* a-Ta<sub>28.57</sub>O<sub>71.43</sub> (at.%), sodium substitutional on tantalum: DFT-HSE06 (remark: this method failed its lab check; a learned potential made the glass) standard deviation of the thermodynamic transition level ε(-2/-3) with respect to the VBM, over sites 0.31 eV, standard deviation of the thermodynamic transition level ε(-3/-4) with respect to the VBM, over sites 0.26 eV, standard deviation of the thermodynamic transition level ε(-2/-4) with respect to the VBM, over sites 0.23 eV
* amorphous Nb2O5, O vacancy: DFT-HSE06 (remark: this method failed its lab check; a learned potential made the glass) standard deviation of the thermodynamic transition level ε(+2/+1) with respect to the VBM, over sites 0.15 eV
* amorphous Hf2Si2O5N2, O on N's site: DFT-HSE06 (remark: this method failed its lab check in oxides; a learned potential made the glass; the carrier often lies away from the defect) standard deviation of the thermodynamic transition level ε(+1/0) with respect to the VBM, over sites 0.41 eV, standard deviation of the thermodynamic transition level ε(0/-1) with respect to the VBM, over sites 0.39 eV
* a-Al<sub>40</sub>O<sub>60</sub> (at.%), calcium interstitial: DFT-HSE06 (remark: this method failed its lab check; a learned potential made the glass) standard deviation of the thermodynamic transition level ε(+1/0) with respect to the VBM, over sites 0.41 eV